Simulation summary

r²SCAN+U+rVV10 gives orthorhombic (NH₄)₂VOF₄ (Pna2₁) an elastic modulus c44 of 22.0 GPa, an elastic modulus c55 of 15.7 GPa and an elastic modulus c66 of 24.4 GPa.

DFT (r2SCAN) gives orthorhombic NaLiB₄O₇ (Fdd2) an elastic modulus c11 of 139 GPa, an elastic modulus c12 of 32.6 GPa, an elastic modulus c13 of 37.2 GPa, an elastic modulus c22 of 144 GPa, an elastic modulus c23 of 61.5 GPa and an elastic modulus c33 of 76.7 GPa.

r²SCAN+rVV10 predicts that monoclinic BaCuScSe₃ (P2₁/m) has an elastic modulus c46 of -1.8 GPa.

DFT (r2SCAN) predicts that monoclinic Sr₂Mg₃Pt₂ (C2/m) has an elastic modulus c11 of 69.6 GPa, an elastic modulus c12 of 34.4 GPa, an elastic modulus c13 of 30.2 GPa, an elastic modulus c22 of 87.7 GPa, an elastic modulus c23 of 45.8 GPa and an elastic modulus c33 of 78.8 GPa.

DFT (r2SCAN) predicts that tetragonal MgNi₂Ge₂ (I4/mmm) has an elastic modulus c11 of 144 GPa, an elastic modulus c12 of 73.9 GPa, an elastic modulus c13 of 105 GPa, an elastic modulus c33 of 187 GPa, an elastic modulus c44 of 12.9 GPa and an elastic modulus c66 of -0.1 GPa.

DFT (r2SCAN) predicts that monoclinic TiTa₈W₂ (C2/m) has an elastic modulus c46 of -2.0 GPa.

r²SCAN+rVV10 predicts that tolbachite (CuCl₂) has an elastic modulus c11 of 31.2 GPa, an elastic modulus c12 of 14.2 GPa, an elastic modulus c13 of 8.0 GPa, an elastic modulus c22 of 130 GPa, an elastic modulus c23 of 10.4 GPa and an elastic modulus c33 of 26.4 GPa.

DFT (r2SCAN) gives monoclinic Y₆P₃TeS₂ (C2/m) an elastic modulus c11 of 185 GPa, an elastic modulus c12 of 29.3 GPa, an elastic modulus c13 of 35.4 GPa, an elastic modulus c22 of 160 GPa, an elastic modulus c23 of 69.0 GPa and an elastic modulus c33 of 151 GPa.

DFT (r2SCAN) gives monoclinic Ti₂Se₃ (P2₁/m) an elastic modulus c44 of 45.7 GPa, an elastic modulus c55 of 39.4 GPa, an elastic modulus c66 of 36.0 GPa, an elastic modulus c15 of 0.7 GPa, an elastic modulus c25 of 4.2 GPa and an elastic modulus c35 of 10.5 GPa.

DFT (r2SCAN) predicts that hexagonal Hf₃Ir₂CuAl₃ (P-62m) has an elastic modulus c11 of 279 GPa, an elastic modulus c12 of 105 GPa, an elastic modulus c13 of 141 GPa, an elastic modulus c33 of 201 GPa and an elastic modulus c44 of 117 GPa.

DFT (r2SCAN) gives monoclinic Ca₃SiO₄Cl₂ (P2₁/c) an elastic modulus c44 of 33.0 GPa, an elastic modulus c55 of 29.0 GPa, an elastic modulus c66 of 23.7 GPa, an elastic modulus c15 of 1.9 GPa, an elastic modulus c25 of 1.6 GPa and an elastic modulus c35 of -9.0 GPa.

DFT (r2SCAN) predicts that triclinic Bi₂B₈O₁₅ (P-1) has an elastic modulus c44 of 25.3 GPa, an elastic modulus c55 of 9.0 GPa, an elastic modulus c66 of 45.0 GPa, an elastic modulus c14 of -3.7 GPa, an elastic modulus c15 of -4.0 GPa and an elastic modulus c16 of 22.3 GPa.

r²SCAN+rVV10 gives C8H18N3OP (P-1) an elastic modulus c45 of -0.2 GPa, an elastic modulus c46 of -1.0 GPa and an elastic modulus c56 of -0.6 GPa.

DFT (r2SCAN) predicts that orthorhombic Tm₂OsB₆ (Pbam) has an elastic modulus c44 of 205 GPa, an elastic modulus c55 of 210 GPa and an elastic modulus c66 of 232 GPa.

r²SCAN+rVV10 predicts that C4H4N4O2Zn (P21/c) has an elastic modulus c44 of 6.6 GPa, an elastic modulus c55 of 17.1 GPa, an elastic modulus c66 of 11.1 GPa, an elastic modulus c15 of 5.6 GPa, an elastic modulus c25 of -2.8 GPa and an elastic modulus c35 of 3.2 GPa.

DFT (r2SCAN) gives tetragonal CaRu₂Al₂B (P4/mmm) an elastic modulus c11 of 339 GPa, an elastic modulus c12 of 78.9 GPa, an elastic modulus c13 of 45.5 GPa, an elastic modulus c33 of 197 GPa, an elastic modulus c44 of 57.2 GPa and an elastic modulus c66 of 99.2 GPa.

DFT (r2SCAN) gives tetragonal Ni₂Pt₃Ag (P4/mmm) an elastic modulus c11 of 335 GPa, an elastic modulus c12 of 124 GPa, an elastic modulus c13 of 168 GPa, an elastic modulus c33 of 247 GPa, an elastic modulus c44 of 84.6 GPa and an elastic modulus c66 of 58.1 GPa.

DFT (r2SCAN) gives orthorhombic PrEuCuS₃ (Pnma) an elastic modulus c11 of 129 GPa, an elastic modulus c12 of 33.5 GPa, an elastic modulus c13 of 53.5 GPa, an elastic modulus c22 of 131 GPa, an elastic modulus c23 of 47.8 GPa and an elastic modulus c33 of 111 GPa.

DFT (r2SCAN) predicts that monoclinic Mg₂Pd₈Sb (C2/m) has an elastic modulus c44 of 61.5 GPa, an elastic modulus c55 of 24.2 GPa, an elastic modulus c66 of 54.2 GPa, an elastic modulus c15 of -23.0 GPa, an elastic modulus c25 of -6.7 GPa and an elastic modulus c35 of 17.7 GPa.

DFT (r2SCAN) gives hexagonal YZnIn (P6₃mc) an elastic modulus c11 of 147 GPa, an elastic modulus c12 of 47.6 GPa, an elastic modulus c13 of 35.0 GPa, an elastic modulus c33 of 117 GPa and an elastic modulus c44 of 65.2 GPa.

DFT (r2SCAN) predicts that trigonal Zr₂Ni₆Al (P-3m1) has an elastic modulus c11 of 297 GPa, an elastic modulus c12 of 120 GPa, an elastic modulus c13 of 131 GPa, an elastic modulus c33 of 251 GPa, an elastic modulus c44 of 27.4 GPa and an elastic modulus c14 of 28.8 GPa.

DFT (r2SCAN) predicts that triclinic Sc₄Zr₃O₁₂ (P-1) has an elastic modulus c45 of -8.0 GPa, an elastic modulus c46 of -0.1 GPa and an elastic modulus c56 of -0.8 GPa.

DFT (r2SCAN) predicts that hexagonal La₃ZnGa₃Ge₂ (P-62m) has an elastic modulus c11 of 85.4 GPa, an elastic modulus c12 of 65.4 GPa, an elastic modulus c13 of 48.1 GPa, an elastic modulus c33 of 127 GPa and an elastic modulus c44 of 50.8 GPa.

DFT (r2SCAN) predicts that triclinic CuWO₄ (P-1) has an elastic modulus c24 of 19.6 GPa, an elastic modulus c25 of 2.1 GPa, an elastic modulus c26 of 55.5 GPa, an elastic modulus c34 of 25.2 GPa, an elastic modulus c35 of 8.6 GPa and an elastic modulus c36 of 10.2 GPa.

r²SCAN+U predicts that triclinic Sr₂Ni(SeO₃)₃ (P-1) has an elastic modulus c11 of 75.5 GPa, an elastic modulus c12 of 30.8 GPa, an elastic modulus c13 of 43.3 GPa, an elastic modulus c22 of 72.4 GPa, an elastic modulus c23 of 33.4 GPa and an elastic modulus c33 of 81.5 GPa.

r²SCAN+rVV10 gives C15H13KN2OS2 (P-1) an elastic modulus c44 of 8.7 GPa, an elastic modulus c55 of 1.9 GPa, an elastic modulus c66 of 2.5 GPa, an elastic modulus c14 of 0.7 GPa, an elastic modulus c15 of 0.2 GPa and an elastic modulus c16 of -2.3 GPa.

DFT (r2SCAN) predicts that monoclinic SnV₂O₆ (C2/m) has an elastic modulus c46 of 8.6 GPa.

DFT (r2SCAN) gives rhombohedral YNi₄Ga₂Al (R-3m) an elastic modulus c11 of 244 GPa, an elastic modulus c12 of 112 GPa, an elastic modulus c13 of 82.3 GPa, an elastic modulus c33 of 158 GPa, an elastic modulus c44 of 56.6 GPa and an elastic modulus c14 of -13.4 GPa.

DFT (r2SCAN) gives MgNb3O8 (Cm) an elastic modulus c11 of 147 GPa, an elastic modulus c12 of 139 GPa, an elastic modulus c13 of 82.1 GPa, an elastic modulus c22 of 343 GPa, an elastic modulus c23 of 87.9 GPa and an elastic modulus c33 of 282 GPa.

DFT (r2SCAN) gives triclinic Li₄P₄O₈N₄H₄·4H₂O (P-1) an elastic modulus c24 of -6.8 GPa, an elastic modulus c25 of -1.6 GPa, an elastic modulus c26 of 8.8 GPa, an elastic modulus c34 of -4.1 GPa, an elastic modulus c35 of 2.3 GPa and an elastic modulus c36 of -1.4 GPa.

DFT (r2SCAN) gives Ag4InGa (C2/m) (remark: elastically unstable) an elastic modulus c46 of 22.9 GPa.

r²SCAN+U predicts that triclinic Bi₃V₁₆O₃₂ (P1) has an elastic modulus c45 of 2.6 GPa, an elastic modulus c46 of -14.1 GPa and an elastic modulus c56 of 16.4 GPa.